First-principles data

r2SCAN meta-GGA gives the calcium copper zinc oxide Ca2CuZnO4 (space group P4/mmm) a conventional cell volume (8 atoms) of 116.9 Å³. PBE+U gives BaBe2FeO4 (space group P-62c) a conventional cell volume (Z = 2) of 200.2 Å³. r2SCAN meta-GGA gives the silver indium aluminum selenide Ag3InAl2Se6 (space group I-4) a conventional cell volume of 1234 Å³ and a number of atoms in the cell of 48. r2SCAN meta-GGA predicts that the lithium gold oxide LiAuO (space group I4/mmm) has a conventional cell volume of 320.9 Å³ and a number of formula units Z of 8.